Computed values

We ran r2SCAN on Ba3SrPa2N6 (C2/m) and found that its number of electrons in occupied 2p states per N atom is 4.2 and its band center ε_2p − E_VBM of occupied N states is -1.78 eV.

When an isolated sheet of PbAt2 (R-3m) (layer count 2) is calculated with rVV10, the theoretical E_g is 1.7 eV.

When CuYSe2 (P3m1) is calculated with PBEsol, the theoretical E_g is 0.3 eV.

When TiCoBi (F-43m) is calculated with Meep, on r2SCAN with the gap of HSE06, the wire-grid polarisation extinction ratio for 365 nm light is 39.3 dB and the transmittance of the wire-grid polariser at a wavelength of 365 nm is 63 %.

We ran r2SCAN on Ti3Ta3Si4 (Amm2) and found that its elastic tensor component C44 is 137 GPa, its elastic tensor component C55 is 137 GPa and its elastic tensor component C66 is 137 GPa.

We ran r2SCAN with HSE06 band edges on the Vac_Zr defect in Zr3GeO8 (I-42m) (4d site at (0, 0.5, 0.25), at the chemical potential limit giving the lowest defect formation energy) and found that its energy of defect formation with the Fermi level at the gap centre is 2.86 eV.

When RuRhAl4 (Cmmm) is calculated with PBEsol, the DOS near E_F (about ±0.2 eV) is 0.525 states/eV per atom.

When europium fluorochloride (P4/nmm) is calculated with r2SCAN, the magnetization is 1.26 T.

When Cu3AsTe2Se2 (C2) (+2% uniaxial strain along [001]) is calculated with r2SCAN, the lowest zone-center optical phonon frequency (negative if imaginary) is 57.90 cm-1.

We ran r2SCAN on CsCl-type CoSi (Pm-3m) and found that its average self-force constant of Co is 174 N/m and its average self-force constant of Si is 166 N/m.

We ran r2SCAN on ErHg (Pm-3m) (remark: 4f moments left out) and found that its net magnetic moment μ is 0.0 μB/atom.

When CaCuF4 (Cmc2_1) is calculated with r2SCAN, the distance between the nearest copper and fluorine atoms is 1.89 Å and the distance between the nearest calcium and fluorine atoms is 2.29 Å.